Calculated properties

La3YSe6 [P21/c] / r²SCAN + spin-orbit coupling / SOC-induced valence-band spin splitting: 0.00 meV / α (VB spin splitting): 0.00 eV Å / SOC-induced conduction-band spin splitting: 0.00 meV / conduction-band spin-splitting constant α: 0.00 eV Å
RbSH [R3m] / r²SCAN + spin-orbit coupling / SOC-induced valence-band spin splitting: 0.00 meV / SOC-induced conduction-band spin splitting: 0.00 meV